{"formula": "MgNi₂Fe₃SbP₆O₂₄", "sg": "P1", "xc": "r2SCAN+U", "mean net atomic charge of Mg from Bader analysis [e]": 1.78, "mean net atomic charge of Ni from Bader analysis [e]": 1.46, "mean net atomic charge of Fe from Bader analysis [e]": 1.73, "mean net atomic charge of Sb from Bader analysis [e]": 3.24, "mean net atomic charge of P from Bader analysis [e]": 3.89, "mean net atomic charge of O from Bader analysis [e]": -1.52}
{"formula": "cesium actinium plutonium oxide (Cs₂AcPuO₆)", "sg": "Fm-3m", "xc": "r2SCAN+U", "mean net atomic charge of Cs from Bader analysis [e]": 0.84, "mean net atomic charge of Ac from Bader analysis [e]": 2.32, "mean net atomic charge of Pu from Bader analysis [e]": 2.75, "mean net atomic charge of O from Bader analysis [e]": -1.13}